First-principles data

| compound | method | remark | static permittivity of the film's bulk crystal along the normal | electronic permittivity of the film's bulk crystal along the normal |
|---|---|---|---|---|
| P21/c La2SiO5(010) on P42/mnm IrO2(110) | r2SCAN+rVV10 | this method missed its lab check | 14.5 | 3.65 |
| P42/mnm MgF2(100) on P42/mnm IrO2(100) | r2SCAN+rVV10 | this method missed its lab check | 5.29 | 1.96 |